Calculated properties

Fe₂Ni (space group #164)
functional: DFT-r2SCAN
electric field gradient Vzz at Fe: -1.18 ×10²¹ V/m²
Fe quadrupolar asymmetry parameter ηQ: 0.00
electric field gradient Vzz at Ni: -2.30 ×10²¹ V/m²
Ni quadrupolar asymmetry parameter ηQ: 0.00
size of the Ni NMR quadrupolar coupling CQ: 9.01 MHz
highest Ni NQR frequency: 4.51 MHz

C10H9Cl2NO3 (space group P-1)
functional: r2SCAN+rVV10
electric field gradient Vzz at N: -7.29 ×10²¹ V/m²
N quadrupolar asymmetry parameter ηQ: 0.38
size of the N NMR quadrupolar coupling CQ: 3.60 MHz
highest N NQR frequency: 3.04 MHz